Compound; Symmetry; Method; Remark; Result
amorphous Zr₀.₆Ta₀.₄O₂.₂ on 4H-SiC; -; r2SCAN with hybrid band edges; "a learned potential made the glass; this method failed a lab check: barrier for electrons"; electron injection barrier 0.329 eV
SrMgCd₂Zn₂; P3̄m1; r2SCAN+rVV10; -; DOS within ~0.2 eV of EF 0.405 states/eV per atom